PBEsol predicts that tetragonal Nb3Pd (P4/mmm, No. 123) has a resistivity times mean free path, ρλ (along c) of 7.846 10⁻¹⁶ Ω m² and an energy relative to the Pm-3n structure of 54.76 meV/atom.

PBEsol gives tetragonal HfAuCu (P4/nmm, No. 129) (constrained to the HfPdCu lattice) a resistivity times mean free path, ρλ (along c) of 50.29 10⁻¹⁶ Ω m².

r2SCAN predicts that tetragonal BaAuGaGe2 (I-4m2, No. 119) has a resistivity times mean free path, ρλ (along c) of 31.06 10⁻¹⁶ Ω m².

PBEsol predicts that CaPd2Zn2 (I4/mmm) has a resistivity times mean free path, ρλ (along c) of 17.42 10⁻¹⁶ Ω m².

r2SCAN gives tetragonal YZrAs (P4/nmm, No. 129) a resistivity times mean free path, ρλ (along c) of 40.73 10⁻¹⁶ Ω m².

r2SCAN gives Mg4AuAl (I422) a resistivity times mean free path, ρλ (along c) of 12.69 10⁻¹⁶ Ω m².

r2SCAN gives hexagonal ZrCuSn (P63/mmc, No. 194) a resistivity times mean free path, ρλ (along c) of 11.59 10⁻¹⁶ Ω m² and an energy relative to the P63mc structure of 15.19 meV/atom.